{"compound": "tetragonal GaPtV2", "space_group": "P4/mmm", "method": "r2SCAN+SOC", "unit cell volume (Z = 1) [Å³]": 55.52}
{"compound": "rhombohedral Al3Pt2", "space_group": "R-3m", "method": "MACE-MPA-0 (machine-learned potential)", "unit cell volume (hexagonal axes) [Å³]": 231.8, "number of formula units Z": 3}